- monoclinic Ru4Co4Si3Ge in Pm, monoclinic: PET-OMat-S (machine-learned potential) unit cell volume 147.1 Å³, number of formula units Z 1
- tetragonal CuGa3Sb2Te2 in P-4m2, tetragonal: r²SCAN unit cell volume (8 atoms) 224.9 Å³
- monoclinic Sr2WTiO6 in C2/m, monoclinic: GGA-PBEsol unit cell volume (Z = 2) 242.7 Å³, volume per atom 12.14 Å³
- rhombohedral TiCo3 in R-3m, rhombohedral: r²SCAN (remark: doubtful) unit cell volume (hexagonal axes, Z = 3) 138.4 Å³
- In2SeS in P-3m1: PBE+D3 volume of the unit cell 225.4 Å³, number of formula units Z 2
- Li4Zn3Ga in P-4m2: r²SCAN volume of the conventional unit cell 113.4 Å³, number of formula units Z 1
- hexagonal MgY2GeS6 in P-6m2, hexagonal: GGA-PBE cell volume V (Z = 1) 237.1 Å³, volume per atom 23.71 Å³
- TbIr2Si2 in I4/mmm: r²SCAN unit-cell volume 164.1 Å³, number of formula units Z 2
- Ba2AgO4 in I4/mmm: vdW-DF3-opt2 volume of the unit cell (14 atoms) 227.7 Å³, volume per atom 16.26 Å³
- monoclinic FeScF5 in P2_1/c, monoclinic: r2SCAN+U volume of the conventional unit cell (Z = 4) 402.4 Å³
- orthorhombic ordered W0.5Mo0.5N in Imm2, orthorhombic: SCAN unit cell volume (24 atoms) 241.5 Å³
- tetragonal Ni4Zn8In in I4/mmm, tetragonal: r²SCAN unit cell volume (Z = 2) 352.3 Å³, volume per atom 13.55 Å³
- rhombohedral LiF3 in R-3m, rhombohedral: r²SCAN cell volume (hexagonal axes) 129.7 Å³, number of formula units Z 3
- tetragonal CuSe in I4/m, tetragonal: LDA unit cell volume (16 atoms) 301.8 Å³
- trigonal GaAlSb2 in P3m1, trigonal: GGA-PBEsol volume of the conventional unit cell 346.2 Å³, number of formula units Z 3
- tetragonal Ti4NiAg in P4/mmm, tetragonal: HSE cell volume V 94.62 Å³, number of formula units Z 1, volume per atom 15.77 Å³